1. tetragonal ScRhPt6 in #123: r²SCAN worst-axis ρ0λ 9.27 ×10⁻¹⁶ Ω m², degree of spin polarization of the current 7 %
2. monoclinic Ti11Co4Pt9 in #10: r²SCAN worst-axis ρ0λ 34.3 ×10⁻¹⁶ Ω m², degree of spin polarization of the current -1 %